Computed values

MgY2 [I4/mmm, No. 139], under biaxial strain of +2.25% in the (100) plane, other dimensions fixed by r2SCAN => electronic DOS in a window of about ±0.2 eV centered on the Fermi energy 1.355 states/eV per atom, average Fermi velocity 2.209 10⁵ m/s, strain energy 8.359 meV/atom, average in-plane stress (tensile positive) 1.884 GPa
K4Mg3MnF12 [Im-3m, No. 229] by r²SCAN+U => ratio of bulk to shear moduli (K/G) 1.69, speed of sound (longitudinal) 6.49 km/s, transverse sound velocity 3.73 km/s, average elastic wave velocity v_m 4.14 km/s, Debye temperature T_D 523 K, minimum lattice contribution to the thermal conductivity 1.4 W/mK
Mg4AuIn2 [I4/mmm, No. 139] by r2SCAN => Mg-site V_zz 1.22 ×10²¹ V/m², asymmetry parameter of the electric field gradient at Mg 0.92, absolute value of eQV_zz/h at the magnesium nucleus 5.88 MHz, highest nuclear quadrupole resonance frequency of magnesium 1.58 MHz, In-site V_zz -4.62 ×10²¹ V/m², asymmetry parameter of the electric field gradient at In 0.00
Ag3NiF7 [C2/m, No. 12] by r²SCAN+U (remark: has imaginary modes; may be too low, without LO-TO splitting) => phonon cutoff frequency 507 cm⁻¹
Zr3Pt5 [P4/mmm, No. 123] by r2SCAN => N_4d(E_F) of Zr in states/(eV·Zr atom) 0.47, N_5d(E_F) of Pt in states/(eV·Pt atom) 0.15
Ni3FeSe8 [C2/m, No. 12] by HSE06 => calculated energy band gap 0.0 eV
RbK2YV2O8 [P-3m1, No. 164] by HSE06 => calculated smallest direct band-gap energy E_g,dir 5.11 eV, calculated fundamental gap including spin–orbit effects 4.97 eV
Ba3Al2MoO8 [P-3m1, No. 164] by r²SCAN+U => crystallographic density D_x 5.56 g cm⁻³
a-Al25Hf12.5O62.5, magnesium replacing hafnium (Mg(Hf)) by HSE06 (remark: this method missed its lab check; a learned potential made the glass) => spread (1σ) across sites of the vertical defect level above E_v for charge -1 to -2 0.37 eV
ZrB [R-3m] by r2SCAN (remark: the crystal is unstable) => energy released on reaction with solid magnesium 0.19 eV per Mg atom
BaSn2Bi2 [I4/mmm] by r²SCAN+rVV10 => distance between nearest tin atoms 2.91 angstrom, Sn–Bi nearest-neighbor distance 3.13 angstrom, Ba–Sn nearest-neighbor distance 3.53 angstrom
RbBe4(BO3)3 [Pnma, No. 62] by HSE06 => calculated energy band gap 7.0 eV
Ni(NH3)2Br2 [C2/m, No. 12] by r²SCAN+U+rVV10 => first-order pressure coefficient of the electronic gap -31.8 meV/GPa, calculated dE_g/d ln V 0.70 eV, calculated dE_g^dir/d ln V 0.58 eV, d ln M/d ln V 0.03, bulk modulus B 22.0 GPa
Pd2In3 [P-3m1, No. 164], -2.4% biaxial strain parallel to (0001) by HSE03 => electronic DOS in a window of about ±0.2 eV centered on the Fermi energy 0.249 states/eV per atom
Al2SbAs [I-42d, No. 122] by HSE06 with spin–orbit coupling => undoped Seebeck coefficient at 900 K in the density-of-states scattering model -245 μV K⁻¹
EuAl4 [I4/mmm, No. 139] by r2SCAN => ω_p 3.89 eV, RMS Fermi velocity 6.30 ×10⁵ m/s, λ × ρ_0 22.4 ×10⁻¹⁶ Ω m², lowest free-carrier plasma energy 2.90 eV, largest principal plasma frequency 4.30 eV, ρλ product along the best axis 19.3 ×10⁻¹⁶ Ω m²
Zr2Fe2Rh2GaAl [P-4m2] by r2SCAN => 4d orbital population per Zr atom (occupied states) 3.1, centre of gravity of the occupied Zr 4d states with respect to the Fermi energy -2.65 eV, 3d orbital population per Fe atom (occupied states) 6.8, centre of gravity of the occupied Fe 3d states with respect to the Fermi energy -2.22 eV, 4d orbital population per Rh atom (occupied states) 8.3, centre of gravity of the occupied Rh 4d states with respect to the Fermi energy -3.02 eV
NiGa2S4 [P-3m1], (0001) surface by r²SCAN+rVV10 => specific surface energy 0.1 J/m2
C10H16MgO14 [P2/m, No. 10] by r²SCAN+rVV10 => m_e* at 8° from the ab-plane normal 1.1 mₑ, m_e* (8° from [100]) 7.0 mₑ
amorphous Ga0.6Si0.4O1.46N0.16/GaN by r²SCAN with hybrid band edges (remark: a learned potential made the glass) => valence-edge offset (barrier for holes from the semiconductor into the insulator) 0.901 eV
C7H4N2F2 [P-1, No. 2] by r²SCAN+rVV10 shifted to the HSE06 gap => n_∞ 1.71, high-frequency dielectric constant ε_∞ 2.91, 589 nm refractive index 1.74, long-wavelength birefringence 0.452, birefringence value (Δn) at λ = 589 nm 0.497, V-number 27
Pt3Sn (111) on Al2O3 (100) (β-gallia structure) by r²SCAN+rVV10 with HSE06 band edges => n-type SBH 3.56 eV
C10H4Br2N4S4 [P2_1/c, No. 14], at p = 4 GPa by DD-RSH-CAM => calculated energy band gap 2.5 eV
Ra2N2Br [C2/c, No. 15] by r²SCAN+rVV10 => calculated fundamental gap including spin–orbit effects 0.00 eV